Simulation summary

C54-TiSi$_{2}$ / r²SCAN / unit cell volume 335.3 Å³ / number of formula units Z 8
NiCu$_{2}$Al$_{3}$ (space group P4/mmm) / GGA-PBEsol / cell volume 74.85 Å³ / number of atoms in the cell 6
TiZn$_{3}$ (space group P6$_{3}$/mmc) / PET-OMat-S (machine-learned potential) / cell volume V 119.7 Å³ / number of formula units Z 2
Si$_{3}$N$_{2}$O$_{3}$ (space group Cmc2$_{1}$) / GGA-PBEsol / cell volume (Z = 4) 290.2 Å³ / volume per atom 9.067 Å³
Hf$_{3}$VP$_{4}$ (space group P3m1) / GGA-PBEsol / volume of the unit cell 131.7 Å³ / number of formula units Z 1
Hf2TiN2 (space group C2/m) / r²SCAN / cell volume 260.4 Å³ / number of atoms in the cell 20
FeSnF6 (space group R-3) / vdW-DF / unit cell volume (hexagonal axes) 327.9 Å³ / number of atoms in the cell 24
TaW$_{2}$SnS$_{8}$ (space group Cm) / r²SCAN+D3(BJ) / unit-cell volume 468.7 Å³ / number of formula units Z 2
Ba$_{3}$AsAt$_{3}$ (space group I4$_{1}$32) / r²SCAN / cell volume (56 atoms) 2732 Å³
MnH2F4 (space group Fdd2) / r²SCAN+U+rVV10 / conventional cell volume 563.9 Å³ / number of atoms in the cell 56
HgZn$_{4}$Te$_{5}$ (space group R3m) / PET-OMAD-S (machine-learned potential) / unit cell volume (hexagonal axes) 878.2 Å³ / number of formula units Z 3
Pb6Se5Te (space group P-3m1) / PET-OMAD-S (machine-learned potential) / unit cell volume (Z = 1) 350.7 Å³ / volume per atom 29.23 Å³
Y3InN4 (space group C2/c) / r²SCAN / cell volume 454.2 Å³ / number of atoms in the cell 32 / volume per atom 14.19 Å³
Ba$_{2}$LaTaO$_{6}$ (space group R-3) / SevenNet-l3i5 (machine-learned potential) / cell volume (hexagonal axes, Z = 3) 497.9 Å³ / volume per atom 16.60 Å³
ordered Ba$_{0.5}$Ca$_{0.5}$AuBi (space group C2/m) / GGA-PBEsol / volume of the unit cell (12 atoms) 340.7 Å³
CdHgSn$_{2}$S$_{4}$ (space group P3m1) / optB88-vdW / cell volume V 221.4 Å³ / number of formula units Z 1